Computed values

- In₂CuSc (space group Cmcm, orthorhombic): PBEsol calculated band gap 0.00 eV
- Cu₈MgSc₃ (space group P3m1, trigonal): r²SCAN calculated band gap 0.00 eV
- CaZr2TeO8 (space group Cmmm), +3% biaxial strain in the (001) plane: HSEsol calculated band gap 3.74 eV
- Ga₄Au₄Ba (space group I4/m, tetragonal): r²SCAN calculated band gap 0.00 eV